DFT results

| Formula | Theory | Remark | Result |
|---|---|---|---|
| hexagonal K<sub>3</sub>As (0001)/tetragonal InGaP<sub>2</sub> (100) [zincblende (110)] interface | r2SCAN+rVV10 | - | work per unit area to separate the interface into two free surfaces 0.64 J/m^2; shortest distance across the interface 2.67 Å; potential step due to the interface dipole -2.23 eV |
| film of Ag (111) on TiO2-terminated cubic perovskite-structured BaTiO<sub>3</sub> (001) | r2SCAN+rVV10 | this method failed a lab check: a work of adhesion's change between two substrates | reversible work per unit area to separate the interface into two free surfaces 0.90 J/m^2; W<sub>ad</sub> (capped at 2γ_metal) 0.90 J/m^2; angle of contact 106 ° |
| fcc Ni (111)/rhombohedral Al<sub>2</sub>O<sub>3</sub> (0001) interface | r2SCAN+rVV10 | this method failed a lab check: work of separation | work per unit area to separate the interface into two free surfaces 1.21 J/m^2 |
| tetragonal Zr<sub>2</sub>Ni (101)/aragonite-type LaBO<sub>3</sub> (101) interface | r2SCAN+rVV10 | this method failed a lab check: work of separation | work per unit area to separate the interface into two free surfaces 1.33 J/m^2 |
| Pnma LaAsTe(001) on C2/c MgGeO3(110) | r2SCAN+rVV10 | - | work per unit area to separate the interface into two free surfaces 0.73 J/m^2; shortest distance across the interface 2.42 Å; potential step due to the interface dipole 0.20 eV |
| P-3m1 CaI2(0001) on Fm-3m MgO(100) | r2SCAN+rVV10 | - | work per unit area to separate the interface into two free surfaces 0.23 J/m^2; shortest distance across the interface 3.43 Å; potential step due to the interface dipole 0.01 eV |
| tetragonal Ba<sub>2</sub>OTe (001)/rhombohedral GeSb<sub>2</sub>Te<sub>4</sub> (0001) interface | r2SCAN+rVV10 | - | work per unit area to separate the interface into two free surfaces 0.36 J/m^2; shortest distance across the interface 3.72 Å; potential step due to the interface dipole -0.56 eV |
| monoclinic MoO<sub>2</sub> (010)/α-B<sub>6</sub>O (0001) interface | r2SCAN+rVV10 | this method failed a lab check: work of separation | work per unit area to separate the interface into two free surfaces 4.19 J/m^2 |
| tetragonal WSi<sub>2</sub> (001)/δ-NbN (100) interface | r2SCAN+rVV10 | - | work per unit area to separate the interface into two free surfaces 3.51 J/m^2; shortest distance across the interface 1.77 Å; contact potential across the interface 1.36 eV |
| hexagonal Nb<sub>3</sub>Se<sub>4</sub> (10-10)/monoclinic TaS<sub>3</sub> (10-2) interface | r2SCAN+rVV10 | - | work per unit area to separate the interface into two free surfaces 1.21 J/m^2; shortest distance across the interface 2.57 Å; contact potential across the interface -1.15 eV |
| orthorhombic Cu<sub>2</sub>GeTe<sub>3</sub> (101)/orthorhombic FeAl<sub>6</sub> (001) interface | r2SCAN+rVV10 | - | work per unit area to separate the interface into two free surfaces 1.85 J/m^2; shortest distance across the interface 2.28 Å; contact potential across the interface 0.393 eV |
| film of Sr (111) on N-terminated antiperovskite-structured Ti<sub>3</sub>AlN (001) | r2SCAN+rVV10 | - | reversible work per unit area to separate the interface into two free surfaces 1.37 J/m^2; angle of contact 0 °; separation between the metal and substrate slabs 2.53 Å |
| tetragonal AlInP<sub>2</sub> (100) [zincblende (110)]/perovskite CaSnO<sub>3</sub> (001) interface | r2SCAN+rVV10 | - | work per unit area to separate the interface into two free surfaces 2.06 J/m^2; shortest distance across the interface 1.85 Å; potential step due to the interface dipole 1.08 eV |
| Pm-3m FeNi3(100) on Fm-3m LuS(100) | r2SCAN+rVV10 | - | work per unit area to separate the interface into two free surfaces 2.62 J/m^2; shortest distance across the interface 2.44 Å; contact potential across the interface 2.50 eV |
| rhombohedral KDyS<sub>2</sub> (10-14)/cubic PbSe (110) interface | r2SCAN+rVV10 | - | work per unit area to separate the interface into two free surfaces 0.479 J/m^2; shortest distance across the interface 2.97 Å; potential step due to the interface dipole -0.541 eV |
| film of Zr (0001) on scheelite-structured PbWO<sub>4</sub> (101) | r2SCAN+rVV10 | the interface didn't stay intact; this method failed its lab check | reversible work per unit area to separate the interface into two free surfaces 2.87 J/m^2; W<sub>ad</sub> (capped at 2γ_metal) 2.87 J/m^2; angle of contact 62 ° |
| perovskite YScO<sub>3</sub> (001)/CdSb-type ZnAs (010) interface | r2SCAN+rVV10 | - | work per unit area to separate the interface into two free surfaces 0.93 J/m^2; shortest distance across the interface 2.01 Å; potential step due to the interface dipole -1.24 eV |
| R-3m RbTmO2(0001) on P63/mmc SrAgP(10-12) | r2SCAN+rVV10 | - | work per unit area to separate the interface into two free surfaces 0.24 J/m^2; shortest distance across the interface 3.57 Å; potential step due to the interface dipole -1.49 eV |
| Fm-3m MgS(100) on Pmc21 AlGaN2(100) [wurtzite (11-20)] | r2SCAN+rVV10 | - | work per unit area to separate the interface into two free surfaces 2.47 J/m^2; shortest distance across the interface 2.07 Å; potential step due to the interface dipole -0.703 eV |
| film of Pb (111) on rhenium diboride-structured ReB<sub>2</sub> (11−20) | r2SCAN+rVV10 | - | reversible work per unit area to separate the interface into two free surfaces 2.12 J/m^2; W<sub>ad</sub> (capped at 2γ_metal) 0.93 J/m^2; angle of contact 0 °; separation between the metal and substrate slabs 2.27 Å |
| monoclinic HgCdO<sub>2</sub> (11-1)/TiO<sub>2</sub> (100) [P4<sub>2</sub>/mnm] interface | r2SCAN+rVV10 | - | work per unit area to separate the interface into two free surfaces 0.793 J/m^2; shortest distance across the interface 1.84 Å; potential step due to the interface dipole -1.59 eV |
| film of Pd (001) on β-NaFeO2-structured MgSiN<sub>2</sub> (010) | r2SCAN+rVV10 | this method failed its lab check | reversible work per unit area to separate the interface into two free surfaces 2.05 J/m^2; W<sub>ad</sub> (capped at 2γ_metal) 2.05 J/m^2; angle of contact 91 ° |
| Fm-3m Li2Se(110) on Pnma CaTiO3(100) | r2SCAN+rVV10 | - | work per unit area to separate the interface into two free surfaces 0.765 J/m^2; shortest distance across the interface 1.84 Å; potential step due to the interface dipole 0.217 eV |
| cubic GaSb (100)/MoSi2-type OsAl<sub>2</sub> (001) interface | r2SCAN+rVV10 | - | work per unit area to separate the interface into two free surfaces 1.72 J/m^2; shortest distance across the interface 2.55 Å; potential step due to the interface dipole 1.16 eV |